rVV10 predicts that a two-dimensional structure of At₂Br (C2) (3 layers) has an electron effective mass m* of 0.49 m₀.

r2SCAN+U gives ZnMoF₆ (R3̄) an electron effective mass m* of 35.00 m₀.

r2SCAN+U gives MgFeSiO₄ olivine an electron effective mass m* of 0.55 m₀.

DFT (r2SCAN) predicts that lithium niobate-type zinc metagermanate has an electron effective mass m* of 0.25 m₀.

DFT (r2SCAN) predicts that H-type La2Si2O7 (P-1) has an electron effective mass m* of 13.00 m₀.

DFT (r2SCAN) gives europium fluorochloride (P4/nmm) an electron effective mass m* of 0.66 m₀.

DFT (r2SCAN) gives Sr7W4O19 (C2/m) an electron effective mass m* of 1.50 m₀.

DFT (PBEsol) predicts that MgZnSe₂ (P3m1) has an electron effective mass m* of 0.13 m₀.

r2SCAN+rVV10 predicts that Cs2RbInBi2 (Ibam) has an electron effective mass m* of 0.13 m₀.

DFT (PBEsol) predicts that HfSiC2 (Cm) has an electron effective mass m* of 0.39 m₀.

r2SCAN+D3(BJ) predicts that Zn₂SnSe₂S₂ (C2) has an electron effective mass m* of 0.22 m₀.

AM05 predicts that LaAlGa₂O₆ (R3̄) has an electron effective mass m* of 0.40 m₀.

DFT (PBEsol) gives LuWN₃ (Ama2) an electron effective mass m* of 0.99 m₀.

DFT (r2SCAN) gives SnTl₂Se₂O₈ (R3̄m) an electron effective mass m* of 0.63 m₀.

DFT (r2SCAN) gives CaSi (P212121) an electron effective mass m* of 0.92 m₀.

r2SCAN+rVV10 predicts that C₁₄H₁₆N₂O₈Zn (P1̄) has an electron effective mass m* of 2.10 m₀.

r2SCAN+rVV10 predicts that C₃₈H₂₀N₄O₂ (P1̄) has an electron effective mass m* of 5.50 m₀.

EV93 predicts that Th₄N₄BrF₃ (I4mm) has an electron effective mass m* of 1.17 m₀.

DFT (r2SCAN) gives Na2AgAsS4 (I-4) an electron effective mass m* of 1.15 m₀.

mBJ gives LiAg₂SbS₄ (I4̄) an electron effective mass m* of 0.42 m₀.

r2SCAN, without spin-orbit coupling, over all directions gives weberite calcium pyroantimonate an electron effective mass m* of 0.35 m₀.

r2SCAN+U+rVV10 predicts that NiPd(NH₃)₄(C₂O₄)₂·4H₂O (I222) has an electron effective mass m* of 14.00 m₀.

MS1 predicts that Al₅As₄Sb (I4̄m2) (remark: doubtful) has an electron effective mass m* of 0.36 m₀.

DFT (r2SCAN) gives In₂Al₂PAs₃ (Cmm2) an electron effective mass m* of 0.11 m₀.